Calculated properties

Calculations on Pt3BBi [P4mm, #99] with DFT-PBE yield a total magnetic moment of 0.00 μB/formula unit.
With DFT-PBE, we obtain for Li3CuNi3O8 [R-3m] (remark: doubtful; another spin order may be lower) a total magnetic moment of 3.97 μB/formula unit.
Calculations on CrNbO4 (chromium niobate) [I41md, #109] with r²SCAN+U yield a magnetic moment of 0.00 μB per formula unit.
Calculations on Sc4TaGe3 [I4/mcm] with DFT-PBEsol yield a magnetic moment per formula unit of 0.00 μB.
With DFT-HSE06, we obtain for CaSn2O5 [Pbam] a magnetic moment of 0.00 μB per formula unit.
With DFT-r2SCAN, we obtain for Y2MoO6 [P212121, #19] a magnetic moment per formula unit of 0.00 μB.
With DFT-r2SCAN, we obtain for CsFe2Se3 [Cmcm, #63] (remark: not the ground state) a total magnetic moment of 6.73 μB per formula unit.
With DFT-r2SCAN, we obtain for Ni4Ta2O9 [P-3c1, #165] a net magnetic moment of 0.00 μB per formula unit.